First-principles data

Task: estimate the r²SCAN result for Li5NIBr in Imm2.
Answer: per-atom electron population of the occupied N(2p) states 5.0, occupied N 2p band centre relative to the VBM -0.24 eV, per-atom electron population of the occupied I(5p) states 5.6, occupied I 5p band centre relative to the VBM -3.15 eV, per-atom electron population of the occupied Br(4p) states 5.7 and occupied Br 4p band centre relative to the VBM -3.59 eV

Task: estimate the r²SCAN result for MgTi3N in Pm-3m, No. 221.
Answer: superconducting energy gap 0.022 meV, London length λL 71 nm, coherence length ξ 2300 nm, phonon-enhanced Sommerfeld coefficient 9.2 mJ/(K² mol of formula units), density of states at the Fermi level for both spins 0.58 per eV per atom and ħΩ_p 3.2 eV